Compound & Space group & Case & Functional & Remark & Result \\
\hline
ordered Mg$_{0.25}$Zn$_{0.75}$S & R3m & - & r2SCAN & - & volume 20.3 Å³/atom \\
Ca1 O8 V2 Zr1 & I$\bar{4}$m2 & N-on-O substitution, on the 8i (0.2, 0, 0.66) site & DD-RSH-CAM & further charges may be stable & transition level above valence band (0/-1) 2.91 eV; transition level below conduction band (0/-1) 2.44 eV \\
Cu3Au-type HfIr$_{3}$(100)/tetragonal CdZnTe$_{2}$(001) [zincblende (100)] stack & - & - & r2SCAN+rVV10 & this method failed a lab check: work of separation & work of separation 2.53 J/m² \\
wurtz-stannite Cu$_{2}$MgSiSe$_{4}$(010)/emplectite BiCuS$_{2}$(001) stack & - & - & r2SCAN+rVV10 & - & work of separation 0.71 J/m²; shortest distance across 2.24 Å; interface dipole -0.22 eV \\
glassy 30.7Al$_{2}$O$_{3}$·47.1HfO$_{2}$·22.2WO$_{3}$ & - & - & r2SCAN+rVV10 & a learned potential made the glass & density 6.36 g/cm³ \\
GaH2Br5 & P1 & - & r2SCAN+rVV10 & - & energy above hull 13 meV/atom; cohesive energy 2.46 eV/atom; density 3.68 g/cm³ \\
BeTl2SiTe4 & I-42m & (100) surface, 8.3 Å film & LDA & - & surface electron affinity 4.98 eV \\
Ba2 Sb2 Sn1 & Cmc2$_{1}$ & - & r2SCAN+rVV10 & - & elastic constant (C44) 13.7 GPa; elastic constant (C55) 17.4 GPa; elastic constant (C66) 16.6 GPa \\